* rhombohedral Ba₂MgAu₆Si (R3̄m): r2SCAN meta-GGA unit-cell volume (hexagonal axes, Z = 3) 733.8 Å³
* tetragonal NaRhGa (P4/nmm): MACE-MPA-0 (machine-learned potential) unit-cell volume (Z = 2) 124.0 Å³
* orthorhombic BaCaZr₂O₆ (Imm2): MACE-MPA-0 (machine-learned potential) conventional cell volume (20 atoms) 289.9 Å³
* tetragonal CuIn₂PSe₂ (I4̄m2): DFT (PBEsol) cell volume V 294.4 Å³, number of atoms in the cell 12, volume per atom 24.53 Å³
* trigonal NaLiGeF₆ (P312): r2SCAN meta-GGA unit cell volume 106.4 Å³, number of atoms in the cell 9
* cubic SrIrP (P2₁3): r2SCAN meta-GGA unit cell volume 255.1 Å³, number of atoms in the cell 12, volume per atom 21.26 Å³
* cubic Mg₆HfO₈ (Fm3̄m): r2SCAN meta-GGA unit cell volume (60 atoms) 627.6 Å³
* monoclinic Hf₂Si₃GeN₈ (Cm): DFT (PBEsol) volume of the unit cell 290.2 Å³, number of atoms in the cell 28
* trigonal LiSrZnF₆ (P312): PET-MAD-S 1.6 (machine-learned potential) unit cell volume 120.3 Å³, number of formula units Z 1
* monoclinic SrGe₅Te₆ (C2/m): PET-OMat-S (machine-learned potential) unit cell volume (24 atoms) 711.6 Å³, volume per atom 29.65 Å³
* InHgBi2P2 (Pm): HSE12 volume of the unit cell (Z = 1) 153.4 Å³
* CsKH2F4 (I422): RPBE conventional cell volume (16 atoms) 294.4 Å³